| Crystal | Symmetry | Functional | Bulk modulus [GPa] |
|---|---|---|---|
| intermetallic La2CuZnAl6 | P4mm, tetragonal | PBEsol | 83 |